compound; functional; remark; electronic contribution to the dielectric constant; static relative permittivity
glassy Ta2O5-SiO2-TiO2 (35 mol% SiO2 and 19 mol% TiO2, balance Ta2O5); r²SCAN+rVV10; a learned potential made the glass; 3.81; 14.1
glassy Zn0.64Sn0.31In0.05O1.335; r²SCAN+rVV10; a learned potential made the glass; 4.30; 14.8
amorphous Ta74Al16Zr10 oxide; r²SCAN+rVV10; a learned potential made the glass; 4.10; 19.0